compound; space group; system; theory; remark; result
MnCd2CeO6; #14; -; r²SCAN+U; -; "mean Bader basin volume (Ce) 15.0 Å³; mean Bader basin volume (Cd) 14.2 Å³; mean Bader basin volume (Mn) 6.7 Å³; mean Bader basin volume (O) 12.0 Å³"
Sr3Ir2Ga2; Pbcm; -; r²SCAN; -; volume 25 Å³/atom
BaLaCuTeSe2; Cmcm; -; HSE06 + SOC; -; "undoped conductivity over relaxation time (a, 900 K) 0.00051 ×10¹⁸ per Ω m s; undoped conductivity over relaxation time (b, 900 K) 0.00014 ×10¹⁸ per Ω m s; undoped conductivity over relaxation time (c, 900 K) 0.00024 ×10¹⁸ per Ω m s"
YRh4B; P6/mmm; -; r²SCAN; -; states at the Fermi level 0.84 per eV per atom
Cu3Mg3As4O16; #14; -; HSE06; -; calculated band gap 3.7 eV
Bi2PbBa; #63; on the lattice of BaSnBi2; HSE06; -; calculated band gap 0.0 eV
GaCo9Sc2; #123; -; PBEsol; -; magnetic moment 0.9 μB/atom
Hf2GeN; #194; neutral vacant Ge site, Ge-rich; r²SCAN; -; formation energy 1.7 eV
ZnP4O11; #2; -; r²SCAN; -; "mean Bader basin volume (Zn) 8.7 Å³; mean Bader basin volume (P) 2.9 Å³; mean Bader basin volume (O) 16.1 Å³"
Zn2AsI; #122; -; HSE06; -; calculated band gap 2.3 eV
elpasolite LaLiCs2Cl6; -; -; r²SCAN+rVV10; -; band centre from the valence band top (filled shells, Cl 3p) -0.96 eV
ordered Ga0.5Al1.5O3; #2; vacant O site, site 2i at 0.12 0.83 0.67; DD-RSH-CAM; further charges may be stable; "transition level above valence band (+2/0) 4.39 eV; transition level below conduction band (+2/0) 3.41 eV"
α-Zn2V2O7; C2/c; gap: HSE06, wavelength: 589, thickness: 500; r²SCAN+rVV10 with independent particles and HSE06's gap, at 589 nm; -; "refractive index at 589 nm, if that lies below the direct gap 2.14; birefringence at 589 nm, if that lies below the direct gap 0.144"
rock-salt PbTe; #225; hole carriers; HSE06 + SOC; -; "Seebeck coefficient at 600 K (doping 1e+18 per cm³) 79 μV/K; Seebeck coefficient at 600 K (doping 1e+19 per cm³) 315 μV/K; Seebeck coefficient at 600 K (doping 1e+20 per cm³) 221 μV/K; Seebeck coefficient at 600 K (doping 1e+21 per cm³) 96 μV/K"
Ba3ZnTa2O9; P-3m1; at 300 K; r²SCAN; -; "median free path (heat carriers) 10 nm; median speed (heat carriers) 2.5 km/s; median lifetime (heat carriers) 5.2 ps"
Tl4Nd3BiS8; R-3m; -; r²SCAN+rVV10 shifted to the HSE06 gap; -; "refractive index at 589 nm (across c) 3.09; refractive index at 589 nm (along c) 3.11"